Simulation summary

YSc2N3 (space group P-3m1); HSE06; conventional cell volume: 74.16 Å³; number of atoms in the cell: 6; volume per atom: 12.36 Å³
monoclinic Cd2BaCs2S4 (space group C2/m, no. 12); r2SCAN+rVV10; conventional cell volume: 566.5 Å³; number of formula units Z: 2
Ce2YScO6 (space group P3m1); CHGNet 0.3.0 (machine-learned potential); conventional cell volume: 140.4 Å³; number of formula units Z: 1
C14 Os2Hf; PET-OMat-S (machine-learned potential); conventional cell volume (12 atoms): 201.8 Å³
monoclinic Mn3Sr4O9 (space group Cm, no. 8); r2SCAN+U; conventional cell volume (Z = 2): 421.8 Å³; volume per atom: 13.18 Å³
tetragonal BeCdSe2 (space group I-42d, no. 122); r2SCAN+rVV10; conventional cell volume (16 atoms): 351.2 Å³
tetragonal ZnBeO2 (space group I-42d, no. 122); PET-OMAD-S+D3(BJ) (machine-learned potential); conventional cell volume: 140.9 Å³; number of atoms in the cell: 16; volume per atom: 8.809 Å³
tetragonal GeBiSbTe4 (space group I-4m2, no. 119); PBEsol; conventional cell volume: 437.7 Å³; number of atoms in the cell: 14
rhombohedral CuBaF6 (space group R-3m, no. 166); r²SCAN; conventional cell volume (hexagonal axes, Z = 3): 331.4 Å³
Na2CO3 (space group C2/m); PBEsol; conventional cell volume: 274.5 Å³; number of atoms in the cell: 24
C6H10Cl4N4Ni (space group P-1); r2SCAN+D3(BJ); conventional cell volume (Z = 1): 297.5 Å³
AlSbSe3 (space group C2/m); rVV10; conventional cell volume: 573.9 Å³; number of formula units Z: 4
wurtzite beryllium selenide (space group P63mc, no. 186); MACE-MPA-0 (machine-learned potential); conventional cell volume: 71.62 Å³; number of formula units Z: 2
orthorhombic Ta6CP5 (space group Amm2, no. 38); r²SCAN; conventional cell volume (24 atoms): 403.9 Å³
tetragonal Sc2Sr3O5Cl2 (space group I4/mmm, no. 139); r²SCAN; conventional cell volume: 399.1 Å³; number of atoms in the cell: 24; volume per atom: 16.63 Å³
orthorhombic AlTi2 (space group Cmcm, no. 63); HSE06; conventional cell volume (Z = 4): 196.6 Å³; volume per atom: 16.38 Å³
trigonal Fe2Te (space group P-3m1, no. 164); rVV10; conventional cell volume (Z = 2): 109.6 Å³
monoclinic CuPtZr2 (space group P21/m, no. 11); r²SCAN; conventional cell volume: 147.1 Å³; number of formula units Z: 2
tetragonal ZrHf3Ba4O12 (space group P4/mmm, no. 123); LAK; conventional cell volume: 297.7 Å³; number of atoms in the cell: 20; volume per atom: 14.88 Å³
Cd6As3P (space group R-3m); LDA; conventional cell volume (hexagonal axes): 732.9 Å³; number of atoms in the cell: 30
orthorhombic AlMoZr (space group Cmcm, no. 63); r²SCAN; conventional cell volume: 430.8 Å³; number of atoms in the cell: 24; volume per atom: 17.95 Å³
LaCuBi2 (space group P4/nmm); r²SCAN; conventional cell volume: 214.9 Å³; number of atoms in the cell: 8
tetragonal iridium monoboride (IrB) (space group I41md, no. 109); r²SCAN; conventional cell volume (8 atoms): 84.72 Å³
orthorhombic CdLuCsTe3 (space group Cmcm, no. 63); HSE06; conventional cell volume (Z = 4): 910.8 Å³
trigonal Hf2N2Se (space group P-3m1, no. 164); PBE; conventional cell volume (5 atoms): 76.05 Å³
trigonal CuPdSb2 (space group P-3m1, no. 164); r²SCAN; conventional cell volume: 80.31 Å³; number of atoms in the cell: 4; volume per atom: 20.08 Å³
hexagonal SnTaSe2 (space group P-6m2, no. 187); N12; conventional cell volume: 90.71 Å³; number of formula units Z: 1; volume per atom: 22.68 Å³
Heusler AlCu2Zr; AM05; conventional cell volume (Z = 4): 235.2 Å³; volume per atom: 14.70 Å³
Ti2O3(CNO)2 (space group P-1); rev-vdW-DF2; conventional cell volume: 145.9 Å³; number of atoms in the cell: 11
WNi2 (space group Immm); vdW-DF-C09; conventional cell volume: 72.55 Å³; number of formula units Z: 2
CeTaC2 (space group R-3m); r²SCAN; conventional cell volume (hexagonal axes): 163.7 Å³; number of formula units Z: 3
monoclinic Zn2CaTe3 (space group Cc, no. 9); r2SCAN+rVV10; conventional cell volume (Z = 4): 779.3 Å³